DFT results

crystal & symmetry & system & functional & remark & result \\
\hline
K2PdP2 & Cmcm & (110) surface, ending in K over P & r²SCAN+rVV10 & - & offset of the empty surface band minimum below the bulk CBM 0.18 eV; isotropic surface stress f (tensile positive) 0.2 N/m \\
SrFePdP & P4/nmm, #129 & - & DFT (r2SCAN) & - & ρλ along the worst axis 95.4 ×10⁻¹⁶ Ω m² \\
Si$_{1-x}$Ge$_{x}$ (x = 0.71875)/Si$_{1-x}$Sn$_{x}$ (x = 0.125) heterojunction on a (001) Si$_{0.25}$Ge$_{0.75}$ substrate & - & - & HSE06 with spin–orbit coupling & - & conduction band lineup (second layer measured from the first layer) -0.380 eV; valence band lineup (first layer measured from the second layer) 0.231 eV; calculated band gap of the first layer 0.917 eV; calculated band gap of the second layer 0.768 eV \\
MgTiRhAl & F-43m, #216 & - & DFT (r2SCAN) & - & elastic shear modulus 67.4 GPa; modulus of elasticity 174 GPa; Poisson's coefficient ν 0.29; density 5.56 g/cc; K 141 GPa; universal elastic anisotropy (A$_{U}$) 1.7 \\
alpha-quartz silica & P3$_{2}$21, #154 & Zr$_{Si}$–S$_{O}$ & PBE0 & - & pair binding energy ((S$_{O}$-Zr$_{Si}$)$^{•}$ from S$_{O}^{•}$ + Zr$_{Si}^{×}$, energy released on pairing) 0.82 eV; pair binding energy ((S$_{O}$-Zr$_{Si}$)$^{×}$ from S$_{O}^{×}$ + Zr$_{Si}^{×}$, energy released on pairing) 0.14 eV; pair binding energy ((S$_{O}$-Zr$_{Si}$)′ from S$_{O}^{×}$ + Zr$_{Si}$′, energy released on pairing) 0.59 eV \\
SrMnRuGe$_{2}$ & I-4m2, #119 & - & DFT (r2SCAN) & - & formation energy from the elements -0.5 eV atom⁻¹ \\
FrCoF$_{6}$ & R-3, #148 & using the FrRhF$_{6}$ cell parameters & DFT-PBEsol & - & magnetization M 0.2 Bohr magnetons per atom \\
Zn(NH$_{2}$)Cl & Pna2$_{1}$, #33 & - & DFT (r2SCAN) & - & density 2.93 g/cc; cohesive energy (E$_{coh}$) 3.17 eV atom⁻¹ \\
Li$_{2}$Ba$_{3}$Fe$_{4}$As$_{6}$ & C2/m, #12 & - & DFT (r2SCAN) & - & magnetization M 0.0 Bohr magnetons per atom \\
LaPdSi & P-6m2, #187 & - & BEEF-vdW & - & formation energy from the elements -0.9 eV atom⁻¹ \\
SrZn$_{2}$Sb$_{2}$ & Amm2, #38 & - & r²SCAN+rVV10 & - & solar absorptance α$_{s}$ (opaque) 61 %; visible transmittance T$_{vis}$ at a film thickness of 10 nm 32 %; hyperbolic spectral bandwidth Δ(ħω) 0.00 eV; average imaginary part of the interband relative permittivity (800–2500 nm) 1.6 \\
Ca$_{2}$PdGa$_{6}$ & C2/m, #12 & - & DFT (r2SCAN) & - & ρλ along the worst axis 17.2 ×10⁻¹⁶ Ω m² \\
Ta$_{2}$OF$_{4}$ & Im-3m, #229 & - & DFT (r2SCAN) & - & largest atom-resolved magnetic moment 0.13 Bohr magnetons; magnetisation μ$_{0M}$ 0.08 T; spin polarization ratio at the Fermi energy (absolute value) 62 % \\
Rb2BaSnTe4 & I-42m & - & r²SCAN+rVV10 & - & mean Rb Bader volume 28.4 Å³; mean Ba Bader volume 30.8 Å³; mean Sn Bader volume 25.3 Å³; mean Te Bader volume 50.0 Å³ \\
BSeF & C2/m, #12 & - & r²SCAN+rVV10 & - & E above hull 88 meV/atom; cohesive energy (E$_{coh}$) 4.66 eV atom⁻¹; density 3.70 g/cc \\
Ca5V3O12(O2) & P63/m & neutral V vacancy, V-rich & DFT (r2SCAN) & Another defect let the crystal relax to a form that is 4 meV per atom lower, so the crystal may be unstable, though in a metal so small a gain may come from the sampling of k-points & energy of formation 12.8 eV \\